* InMnI3, (110) film, about 8 Å thick (on the ordered crystal's own axes), with Br for the outermost I: r2SCAN meta-GGA total magnetic moment per atom 1.00 μB per atom
* Ir3Si (iridium silicide) (I4/mcm), Ir-site Bi (12-fold site), substitution level 1/24: HSE06 hybrid DFT density of states within about 0.4 eV of the Fermi energy 0.338 states/eV per atom
* MoPt12Al3 (P4/mmm): r2SCAN meta-GGA magnetic polarization J 0.036 T, spin polarization of the density of states at the Fermi level 9 %
* Ni5Zn (Cmmm): r2SCAN meta-GGA average energy of a set of vacancies 1.38 eV